DFT results

At the GGA-PBEsol level, HgTm (Pm-3m) shows a cell volume of 49.30 Å³, a number of atoms in the cell of 2 and a volume per atom of 24.65 Å³.

According to r²SCAN, Ni$_5$Pr (P6/mmm) has a volume of the conventional unit cell of 83.16 Å³ and a number of formula units Z of 1.

According to HSE06, CuMg$_{26}$O$_{27}$ (I4/mmm) has a volume of the conventional unit cell of 1002 Å³ and a number of atoms in the cell of 108.

At the r²SCAN level, La3Cu (Cmcm) shows a cell volume V of 489.0 Å³ and a number of formula units Z of 4.

According to r2SCAN+rVV10, GaIn$_2$Te$_3$ (P-3m1) has a unit-cell volume (Z = 2) of 407.9 Å³.

At the PET-OMat-S (machine-learned potential) level, C$_{10}$HfSi$_8$V (Cm) shows a unit cell volume of 445.0 Å³ and a number of formula units Z of 2.

According to HSE06, iron antimonate (FeSbO$_4$) (Cmmm) has a unit-cell volume of 132.7 Å³, a number of formula units Z of 2 and a volume per atom of 11.06 Å³.

According to GGA-PBE, alpha-hafnium has a unit cell volume of 45.18 Å³, a number of atoms in the cell of 2 and a volume per atom of 22.59 Å³.

At the revPBE level, orthorhombic potassium niobate shows a cell volume of 137.7 Å³ and a number of formula units Z of 2.

At the AM05 level, AgHf$_2$ (I4/mmm) shows a volume of the conventional unit cell (Z = 2) of 119.5 Å³.

According to r²SCAN, lithium cadmium borate (LiCdBO$_3$) (P-1) has a cell volume V of 131.4 Å³ and a number of formula units Z of 2.

According to SevenNet-0+D3(BJ) (machine-learned potential), As$_2$Ga$_3$Sb (P3m1) has a unit cell volume of 147.6 Å³ and a number of formula units Z of 1.

At the SevenNet-l3i5 (machine-learned potential) level, AlInNi$_6$ (P4/mmm) shows a unit cell volume of 97.21 Å³, a number of formula units Z of 1 and a volume per atom of 12.15 Å³.

According to GAM, Al$_{16}$MoTa$_2$Ti$_4$W (Pm) (remark: doubtful: the cells may differ in a second way, such as a distortion that only some of them made, so their differences needn't come from the stated change) has a unit-cell volume of 368.2 Å³ and a number of atoms in the cell of 24.

According to LDA, Cd$_2$PbSe$_2$Te (P3m1) has a unit-cell volume of 148.5 Å³ and a number of atoms in the cell of 6.

According to r²SCAN, Cd$_3$MgS$_3$Se (P3m1) has a unit cell volume (8 atoms) of 204.4 Å³ and a volume per atom of 25.54 Å³.

At the r²SCAN level, BaGa$_2$GeO$_6$ (R-3) shows a cell volume V (hexagonal axes, 30 atoms) of 416.8 Å³.

According to r²SCAN, Be6BN4 (P3m1) has a unit cell volume of 149.8 Å³ and a number of formula units Z of 2.

At the r²SCAN level, K2PaF7 (C2/c) shows a volume of the unit cell (40 atoms) of 610.4 Å³.

According to MS-PBEl, AgGaHfPd (F-43m) has a conventional cell volume (Z = 4) of 265.9 Å³.

According to r²SCAN, aluminum phosphide (AlP) (P-6m2) has a unit cell volume (Z = 1) of 33.13 Å³.

According to r2SCAN+rVV10, SrC3 (P21/c) has a unit cell volume (Z = 8) of 485.8 Å³.

According to optB88-vdW, LiMgRh (P-6m2) has a unit cell volume (3 atoms) of 44.07 Å³.

At the r2SCAN+U level, Ca2AgNi2V2O8(AsO4) (P21/c) shows a conventional cell volume (80 atoms) of 992.0 Å³.